Simulation summary

A Cr_Cu center in CdCu2Se4Si [Pmn21] was studied in r2SCAN with HSE06 band edges, where its number of singly occupied orbitals in the +1 charge state equals 4 and its number of singly occupied orbitals in the 0 charge state equals 5.
Within r2SCAN with HSE06 band edges, an Au_Si center in zincblende Ge0.5Si0.5 [F-43m] (remark: further charges may be stable) is found to have a number of singly occupied orbitals in the 0 charge state of 1 and a number of singly occupied orbitals in the -1 charge state of 0.00.
A N_O center in O8Sr6Ti [Fm-3m] (24e site (0.2, 0, 0)) was studied in r2SCAN with HSE06 band edges (remark: further charges may be stable), where its number of singly occupied orbitals in the +3 charge state equals 0.00, its number of singly occupied orbitals in the 0 charge state equals 1 and its number of singly occupied orbitals in the -1 charge state equals 0.00.
Within r2SCAN with HSE06 band edges, a F_O center in Ga2MgO4 [P4122] (Wyckoff 8d, x = 0.01, y = 0.26, z = 0.75) (remark: further charges may be stable) is found to have a number of singly occupied orbitals in the +1 charge state of 0.00 and a number of singly occupied orbitals in the 0 charge state of 1.
A Va_Mg center in ordered Mg0.25Cd0.75Te [I-42m] was studied in r2SCAN+rVV10 with HSE06 band edges (remark: further charges may be stable), where its number of singly occupied orbitals in the +2 charge state equals 0.00, its number of singly occupied orbitals in the 0 charge state equals 0.00, its number of singly occupied orbitals in the -1 charge state equals 1 and its number of singly occupied orbitals in the -2 charge state equals 0.00.
Ni on V's site in Ag2VO2(AsO4) [P-1] was studied in r2SCAN with HSE06 band edges, where its number of singly occupied orbitals in the -2 charge state equals 1 and its number of singly occupied orbitals in the -3 charge state equals 2.
A Co_Al center in Al4O8Si [C2/m] (4i site at (0.24, 0, 0.64)) was studied in r2SCAN with HSE06 band edges, where its number of singly occupied orbitals in the +1 charge state equals 1, its number of singly occupied orbitals in the 0 charge state equals 0.00, its number of singly occupied orbitals in the -1 charge state equals 3 and its number of singly occupied orbitals in the -2 charge state equals 2.
A Va_Cd center in ordered Cd0.2Zn0.8S [P3m1] (site 1a: 0 0 0.21) was studied in r2SCAN with HSE06 band edges (remark: further charges may be stable), where its number of singly occupied orbitals in the +2 charge state equals 0.00, its number of singly occupied orbitals in the 0 charge state equals 0.00, its number of singly occupied orbitals in the -1 charge state equals 1 and its number of singly occupied orbitals in the -2 charge state equals 0.00.